First-principles data

Q: What does HSE06 give for ZnSbP (I212121)?
A: The unit cell volume (12 atoms) is 273.0 Å³.

Q: What does rigid-ion Morse (force field) give for SrCaZr2O6 (P4/mmm)?
A: The volume of the unit cell (10 atoms) is 142.0 Å³.

Q: What does r2SCAN give for Au14 Cu1 Mn1 (#38)?
A: The conventional cell volume is 547.8 Å³ and the number of formula units Z is 2.

Task: estimate the PET-OMat-S (machine-learned potential) result for MnSiO4 (Cmmm) (remark: not the ground state).
Answer: unit-cell volume 106.0 Å³ and number of atoms in the cell 12

Q: What does LDA give for HfSeH2 (R3m)?
A: The unit cell volume (hexagonal axes) is 135.8 Å³, the number of formula units Z is 3 and the volume per atom is 11.32 Å³.

Task: estimate the PET-MAD-S 1.6+D3(BJ) (machine-learned potential) result for Hg1 Mg4 Te5 (#44).
Answer: cell volume V (20 atoms) 668.4 Å³

Task: estimate the PBEsol result for Mg1 O6 Ti2 Zn1 (#15).
Answer: unit cell volume 488.9 Å³ and number of formula units Z 4

Q: What does r2SCAN+rVV10 give for Mo2 Pt1 Se2 Te4 (#187)?
A: The unit cell volume (9 atoms) is 228.2 Å³.